First-principles data

r2SCAN predicts that Tc$_{2}$CaSrO$_{6}$ in Pmc2$_{1}$, no. 26 has a max. AM spin splitting of 0.14 eV, an average AM spin splitting of 0.013 eV and an altermagnetic (AM) stabilisation energy ΔE = min(E$_{non}$-AM) − min(E$_{AM}$) of 21.3 meV per magnetic atom. r2SCAN gives OsLiO$_{2}$F$_{2}$ in P2$_{1}$2$_{1}$2, no. 18 a max. AM spin splitting of 0.60 eV, an average AM spin splitting of 0.136 eV and an altermagnetic (AM) stabilisation energy ΔE = min(E$_{non}$-AM) − min(E$_{AM}$) of 0.0 meV per magnetic atom. r²SCAN+U predicts that Fe$_{2}$SiO$_{5}$ in I4$_{1}$/amd, no. 141 has a max. AM spin splitting of 0.55 eV and an altermagnetic (AM) stabilisation energy ΔE = min(E$_{non}$-AM) − min(E$_{AM}$) of 14.6 meV per magnetic atom. r2SCAN predicts that RuGaO$_{4}$ in I4$_{1}$md, no. 109 has a max. AM spin splitting of 0.68 eV and an average AM spin splitting of 0.146 eV.